r²SCAN with HSE06 band edges predicts that a Mg atom occupying a La lattice site (Mg<sub>La</sub>) in Ca<sub>4</sub>LaO(BO<sub>3</sub>)<sub>3</sub> in Cm, #8 has a 300 K emission peak width (FWHM) for capture of a CBM electron by the 0 charge state of 0.83 eV.

r²SCAN with HSE06 band edges gives a Be atom occupying a B lattice site (Be<sub>B</sub>) in Ca<sub>2</sub>B<sub>6</sub>O<sub>11</sub> in P2<sub>1</sub>/c, #14 (atomic position 4e: 0.01, 0.25, 0.99) (remark: further charges may be stable) a 300 K emission peak width (FWHM) for capture of a CBM electron by the 0 charge state of 0.93 eV.

r²SCAN with HSE06 band edges gives a missing O atom (V<sub>O</sub>) in Ga<sub>2</sub>GeO<sub>5</sub> in Pnnm, #58 (4g site at (0.07, 0.14, 0)) (remark: further charges may be stable; The perfect crystal gains by a distortion that a defect or a carrier set off in another calculation, so it is probably unstable at 0 K, and these numbers are for the undistorted form) an emission bandwidth at 300 K for hole capture by a center of charge 0 of 0.72 eV.

r²SCAN with HSE06 band edges predicts that La on Ba's site in Ba2TmNbO6 in Fm-3m (remark: further charges may be stable) has an emission bandwidth at 300 K for hole capture by a center of charge 0 of 0.64 eV.

r²SCAN with HSE06 band edges gives a Zn-on-Na antisite defect (Zn<sub>Na</sub>) in NaZnP in P4/nmm, #129 (remark: further charges may be stable) an emission bandwidth at 300 K for hole capture by a center of charge -1 of 0.30 eV.

r²SCAN with HSE06 band edges gives a Cl atom occupying an O lattice site (Cl<sub>O</sub>) in Lu<sub>2</sub>WO<sub>6</sub> in P2<sub>1</sub>2<sub>1</sub>2<sub>1</sub>, #19 (Wyckoff position 4a (0.18, 0.64, 0.82)) an emission bandwidth at 300 K for hole capture by a center of charge 0 of 0.67 eV.

r²SCAN with HSE06 band edges predicts that a Cr atom occupying a Hf lattice site (Cr<sub>Hf</sub>) in Hf<sub>3</sub>GeO<sub>8</sub> in P-43m, #215 has a 300 K emission peak width (FWHM) for capture of a CBM electron by the 0 charge state of 0.72 eV.

r²SCAN with HSE06 band edges gives Eu on Ca's site in Ba2CaTeO6 in Fm-3m (remark: further charges may be stable) an emission bandwidth at 300 K for hole capture by a center of charge 0 of 0.60 eV.